compound	symmetry	functional	remark	result
C$_2$KNaPd	P3m1	DFT (LDA)	without LO-TO splitting	highest-frequency Γ mode without LO–TO splitting 1866 cm^-1
C$_{14}$H$_{16}$O$_4$Se	C2/c	r2SCAN+rVV10	-	atomic volume 9 Å³ per atom